DFT results

We ran r²SCAN on Ca3AuSi3 (C2/m) and found that its interband contribution to ε2 at 0.5 eV is 9.0, its interband contribution to ε2 at 0.75 eV is 8.8, its interband contribution to ε2 at 1 eV is 13, its interband contribution to ε2 at 1.25 eV is 12, its interband contribution to ε2 at 1.5 eV is 12 and its interband contribution to ε2 at 2 eV is 15.
When WPd₈ (I4/mmm) is calculated with r²SCAN, the interband contribution to ε2 at 0.5 eV is 65, the interband contribution to ε2 at 0.75 eV is 58, the interband contribution to ε2 at 1 eV is 55, the interband contribution to ε2 at 1.25 eV is 54, the interband contribution to ε2 at 1.5 eV is 55 and the interband contribution to ε2 at 2 eV is 35.